DFT (r2SCAN) predicts that the amorphous Al2O3–crystalline Ta3AlC4 interface (remark: a learned potential made the glass; this method failed its lab check) has an effective work function of 3.883 eV. hybrid DFT (HSE06) predicts that RbSrCl2Br(1 0 1) surface (P4/mbm) (4.7-Å-thick slab) has a surface ionization energy of 7.72 eV. r2SCAN+rVV10 predicts that C13H10ClN3OS (P-1) has an atomic volume of 10.7 A^3/atom. HSE06 with spin–orbit coupling predicts that conduction electrons in PbZrF6 (Cmme) has a Seebeck coefficient at 300 K and a carrier concentration of 1e+18 cm⁻³ of -703 μV/K, a Seebeck coefficient at 300 K and a carrier concentration of 1e+19 cm⁻³ of -505 μV/K, a Seebeck coefficient at 300 K and a carrier concentration of 1e+20 cm⁻³ of -312 μV/K and a Seebeck coefficient at 300 K and a carrier concentration of 1e+21 cm⁻³ of -130 μV/K.